{"formula": "tetragonal BaSr2Hf2O7", "sg": "I4/mmm", "case": "positive charge carriers (holes)", "xc": "HSE06 with spin–orbit coupling", "Seebeck coefficient at 600 K and a carrier concentration of 1e+18 cm⁻³ [μV K⁻¹]": 737, "Seebeck coefficient at 600 K and a carrier concentration of 1e+19 cm⁻³ [μV K⁻¹]": 539, "Seebeck coefficient at 600 K and a carrier concentration of 1e+20 cm⁻³ [μV K⁻¹]": 344, "Seebeck coefficient at 600 K and a carrier concentration of 1e+21 cm⁻³ [μV K⁻¹]": 175}
{"formula": "AgPN2", "sg": "I-42d", "case": "electrons", "xc": "HSE06 with spin–orbit coupling", "Seebeck coefficient at 600 K and a carrier concentration of 1e+18 cm⁻³ [μV K⁻¹]": -493, "Seebeck coefficient at 600 K and a carrier concentration of 1e+19 cm⁻³ [μV K⁻¹]": -298, "Seebeck coefficient at 600 K and a carrier concentration of 1e+20 cm⁻³ [μV K⁻¹]": -125}